Calculated properties

FeCoRh₂ [P4/mmm] by r2SCAN meta-GGA => wavelength (dip in reflectance) 550 nm, reflectance (dip in reflectance) 56 %
CaYAgSn [F-43m] by r2SCAN meta-GGA => wavelength (dip in reflectance) 550 nm, reflectance (dip in reflectance) 43 %
Co₂Pd₂O₇ [Fd3̄m] by r2SCAN+U => wavelength (dip in reflectance) 610 nm, reflectance (dip in reflectance) 23 %
ZrCo₆Ge₆ [Immm] by r2SCAN meta-GGA => wavelength (dip in reflectance) 650 nm, reflectance (dip in reflectance) 43 %